HfSeS in P2_1/m (for T = 600 K) was studied in r2SCAN+rVV10, where its 50% thermal conductivity accumulation frequency equals 41 cm-1 and its 90% thermal conductivity accumulation frequency equals 104 cm-1.